{"compound": "Ir5Mg2SiB2", "space_group": "P4/mbm, no. 127", "method": "r2SCAN", "elastic constant (C11) [GPa]": 422, "elastic constant (C12) [GPa]": 194, "elastic constant (C13) [GPa]": 143, "elastic constant (C33) [GPa]": 528, "elastic constant (C44) [GPa]": 107, "elastic constant (C66) [GPa]": 134}
{"compound": "potassium phosphide (0001) [P63/mmc] on gadolinium scandate (110) [Pnma]", "method": "r2SCAN+rVV10 with HSE06 band edges", "remark": "4f levels left out", "valence offset (film less substrate) [eV]": 3.82, "conduction offset (film less substrate) [eV]": -1.59}
{"compound": "Pb3TlCa4", "space_group": "P4/mmm, no. 123", "method": "r2SCAN", "electrons per atom (filled shells, Pb 6p)": 3.4, "band centre from the Fermi level (filled shells, Pb 6p) [eV]": -1.85}
{"compound": "SnMn2Sr2O8", "space_group": "C2/m, no. 12", "method": "r2SCAN+U", "remark": "without LO-TO splitting", "highest zone-center phonon frequency [cm⁻¹]": 662}
{"compound": "Ir5Mg3B2", "space_group": "Pbam, no. 55", "method": "r2SCAN", "mean surface energy of the equilibrium shape [J/m²]": 1.99, "share of the equilibrium shape on its main form of face [%]": 26.1, "flatness of the equilibrium shape": 1, "elongation of the equilibrium shape": 1.19, "sphericity of the equilibrium shape": 0.95, "formation energy of a 5 nm particle [eV per atom]": -0.276}
{"compound": "AlCdCuS3", "space_group": "C2221, no. 20", "method": "r2SCAN", "formation energy [eV per atom]": -0.90}
{"compound": "Ni14FeMo", "space_group": "P4/mmm, no. 123", "system": "neutral missing Ni atom (VNi) (site 1 of 5), 32-atom host supercell, chemical potentials taken from the elemental phases", "method": "PBEsol", "formation energy [eV]": 1.47}
{"compound": "PbCuAg2Se4", "space_group": "I-4, no. 82", "method": "GAM", "remark": "doubtful: it includes the strain energy of another functional's geometry", "formation energy [eV per atom]": -0.01}
{"compound": "RbTmHgTe3", "space_group": "Cmcm", "method": "r2SCAN+rVV10 shifted to the HSE06 gap", "refractive index at 589 nm (along a)": 3.05, "refractive index at 589 nm (along b)": 2.89, "refractive index at 589 nm (along c)": 3.22}
{"compound": "PbLiFrS2", "space_group": "C2/m, no. 12", "method": "HSE06", "calculated band gap [eV]": 2.47}
{"compound": "CdSe", "space_group": "R3m, no. 160", "method": "r2SCAN and r2SCAN+rVV10", "refractive indices for light polarised (across c)": 2.529, "refractive indices for light polarised (along c)": 2.539, "experiment": "CdSe (P63mc): refractive index 2.43 (single crystal, at 10600 nm, in the basal plane, 293 K); CdSe (hexagonal, P63mc): refractive index 2.471 (single crystal, at 3390 nm, along c)"}
{"compound": "In4Zn2Mg5", "space_group": "Pbam, no. 55", "method": "r2SCAN", "mean Bader basin volume (Mg) [Å³]": 7.5, "mean Bader basin volume (Zn) [Å³]": 28.3, "mean Bader basin volume (In) [Å³]": 34.6}